Simulation summary

| Formula | Functional | Volume of the unit cell (1 atom) [Å³] | Volume per atom [Å³] |
|---|---|---|---|
| simple cubic Sn | vdW-DF3-opt2 | 29.02 | 29.02 |